Computed values

When C20H13NO2 [P21] is calculated with HSE, the computed smallest direct band-gap energy Eg,dir is 2.88 eV and the computed band gap in the presence of spin-orbit coupling is 2.76 eV.